Crystal	Space group	Method	Result
CaMgCuAl	C2/m	r2SCAN	copper 3d occupation number per atom 9.8; occupied Cu 3d band center relative to the Fermi level -3.31 eV; aluminum 3p occupation number per atom 3.0; occupied Al 3p band center relative to the Fermi level -2.38 eV
YZn(100) (Pm3̄m)/BaNbO₃(100) (Pm3̄m) stack, fit 3	-	r2SCAN+rVV10	work of separation W_sep 2.26 J m-2; shortest distance across the interface 2.30 Å; contact potential difference Φ(film) − Φ(substrate) 0.603 eV